Calculated properties

We ran r²SCAN on HfCoSi in R-3m and found that its unit cell volume (hexagonal axes, 18 atoms) is 288.7 Å³ and its volume per atom is 16.04 Å³.
We ran r²SCAN+SOC on tetragonal PdPtAgAl in I4/mmm and found that its volume of the unit cell (Z = 4) is 241.8 Å³ and its volume per atom is 15.11 Å³.
We ran MACE-MPA-0 (machine-learned potential) on tetragonal CaCo2Si2N in I4/mmm and found that its volume of the conventional unit cell (12 atoms) is 161.4 Å³ and its volume per atom is 13.45 Å³.
When orthorhombic Nb2AgAuIn2 in Amm2 is calculated with PBEsol, the volume of the unit cell is 220.4 Å³ and the number of formula units Z is 2.
We ran r²SCAN+rVV10 on tetragonal Sr4Hf3O10 in I4/mmm and found that its unit cell volume is 488.2 Å³, its number of atoms in the cell is 34 and its volume per atom is 14.36 Å³.
We ran GFN1-xTB (tight binding) on SnSi3Ge4 in P3m1 and found that its unit cell volume is 193.2 Å³, its number of formula units Z is 1 and its volume per atom is 24.15 Å³.
We ran SevenNet-l3i5 (machine-learned potential) on rhombohedral HgCdTe2 in R3m and found that its unit cell volume (hexagonal axes) is 440.4 Å³ and its number of formula units Z is 3.
When LuPtP in Amm2 is calculated with SevenNet-0 (machine-learned potential), the cell volume V (Z = 2) is 110.3 Å³ and the volume per atom is 18.39 Å³.
When monoclinic W3S3TeSe2 in Cm is calculated with r²SCAN+D3(BJ), the unit cell volume is 361.0 Å³ and the number of formula units Z is 2.
When monoclinic Ag2Ge4Sb5As in Cm is calculated with HSE06, the unit cell volume is 691.7 Å³ and the number of formula units Z is 2.
When monoclinic ZrO2 in P21/c is calculated with PBEsol, the unit cell volume (Z = 4) is 139.8 Å³.
We ran r²SCAN on VSe in P63/mmc (remark: not the ground state; doubtful) and found that its unit cell volume (4 atoms) is 77.06 Å³ and its volume per atom is 19.27 Å³.